Calculated properties

Q: What does r2SCAN give for a N interstitial (N_i) in a-O-Si (33.3 at.% Si, balance O) (site average) (remark: the same calculation in HSE06 failed its lab check; a learned potential made the glass)?
A: The (+/0) thermodynamic transition level above the valence band edge is 1.34 eV, the (0/−) thermodynamic transition level above the valence band edge is 3.84 eV and the (−/2−) thermodynamic transition level above the valence band edge is 4.87 eV.

Q: What does HSE06 give for a Sr vacancy (VSr) in S3SnSr (space group #62)?
A: The (0/2−) thermodynamic transition level above the valence band edge is 0.99 eV and the (0/2−) thermodynamic transition level below the conduction band edge is 0.62 eV.

Q: What does PBE0 give for F on O's site next to N on O's site in Si2N2O (space group Cmc21) (remark: F_O–N_O(-2) has rearranged away from the named sites)?
A: The (0/2−) thermodynamic transition level above the valence band edge is 4.82 eV.

Q: What does r2SCAN give for the As-F pair (As_Si–F_i) in diamond cubic Si?
A: The (2+/0) thermodynamic transition level above the valence band edge is 0.01 eV.

Task: estimate the r2SCAN with HSE06 band edges result for Pr on Ca's site in Ca3Al3NbSi2O14 (space group P321) (remark: further charges may be stable; 4f levels left out).
Answer: (+/0) thermodynamic transition level above the valence band edge 4.24 eV

Task: estimate the HSE06 result for Ir on the Y site (IrY) in IrO6Y3 (space group #148).
Answer: (+/−) thermodynamic transition level above the valence band edge 0.87 eV, (+/−) thermodynamic transition level below the conduction band edge 2.98 eV, (−/2−) thermodynamic transition level above the valence band edge 1.92 eV, (−/2−) thermodynamic transition level below the conduction band edge 1.93 eV, (2−/4−) thermodynamic transition level above the valence band edge 2.79 eV and (2−/4−) thermodynamic transition level below the conduction band edge 1.06 eV

Q: What does DD-RSH-CAM give for Bi on the In site (BiIn) in BiInS3 (space group #62) (remark: further charges may be stable)?
A: The (2+/+) thermodynamic transition level above the valence band edge is 0.39 eV, the (2+/+) thermodynamic transition level below the conduction band edge is 1.90 eV, the (+/0) thermodynamic transition level above the valence band edge is 0.66 eV and the (+/0) thermodynamic transition level below the conduction band edge is 1.63 eV.

Q: What does r2SCAN with HSE06 band edges give for Al on Zn's site in SrZn2As2 (space group P-3m1)?
A: The (+/0) thermodynamic transition level above the valence band edge is 1.14 eV and the (+/0) thermodynamic transition level below the conduction band edge is 0.01 eV.

Q: What does r2SCAN with HSE06 band edges give for La on In's site in LaInS3 (space group Pnma)?
A: The (+/0) thermodynamic transition level above the valence band edge is 0.26 eV and the (+/0) thermodynamic transition level below the conduction band edge is 1.54 eV.

Task: estimate the HSE06 result for interstitial Na in 2H-WS2 (space group P63/mmc).
Answer: (+/0) thermodynamic transition level above the valence band edge 1.51 eV and (+/0) thermodynamic transition level below the conduction band edge 0.08 eV

Q: What does r2SCAN give for the Na-Y pair (NaCa–YCa) in fluorite CaF2?
A: The (+/0) thermodynamic transition level above the valence band edge is -0.08 eV.

Q: What does DD-RSH-CAM give for a S vacancy (VS) in AgGaSSe (space group #24)?
A: The (2+/0) thermodynamic transition level above the valence band edge is 1.11 eV, the (2+/0) thermodynamic transition level below the conduction band edge is 1.23 eV, the (0/−) thermodynamic transition level above the valence band edge is 1.85 eV, the (0/−) thermodynamic transition level below the conduction band edge is 0.50 eV, the (−/2−) thermodynamic transition level above the valence band edge is 2.31 eV and the (−/2−) thermodynamic transition level below the conduction band edge is 0.04 eV.

Task: estimate the DD-RSH-CAM result for a Se atom occupying an As lattice site (SeAs) in As2BaGe2 (space group #105).
Answer: (+/0) thermodynamic transition level above the valence band edge 0.63 eV and (+/0) thermodynamic transition level below the conduction band edge 0.01 eV

Q: What does HSE06 give for S on Zn's site in Zn4BeS5 (space group I-4m2) (site 4e at 0 0 0.41)?
A: The (2+/+) thermodynamic transition level above the valence band edge is 0.13 eV, the (2+/+) thermodynamic transition level below the conduction band edge is 3.62 eV, the (+/0) thermodynamic transition level above the valence band edge is 0.61 eV, the (+/0) thermodynamic transition level below the conduction band edge is 3.14 eV, the (0/−) thermodynamic transition level above the valence band edge is 1.88 eV and the (0/−) thermodynamic transition level below the conduction band edge is 1.87 eV.

Task: estimate the r2SCAN with HSE06 band edges result for a N atom occupying a Se lattice site (NSe) in beta-Ga2Se3 (crystallographic site 4a located at 0.16, 0.08, 0.38) (remark: further charges may be stable).
Answer: (0/−) thermodynamic transition level above the valence band edge 0.29 eV and (0/−) thermodynamic transition level below the conduction band edge 1.82 eV

Q: What does r2SCAN with HSE06 band edges give for the Si self-interstitial (Si_i) in O6Si2Zr (space group #15)?
A: The (4+/2+) thermodynamic transition level above the valence band edge is 2.75 eV, the (4+/2+) thermodynamic transition level below the conduction band edge is 4.04 eV, the (2+/+) thermodynamic transition level above the valence band edge is 4.32 eV, the (2+/+) thermodynamic transition level below the conduction band edge is 2.46 eV, the (+/0) thermodynamic transition level above the valence band edge is 4.74 eV and the (+/0) thermodynamic transition level below the conduction band edge is 2.05 eV.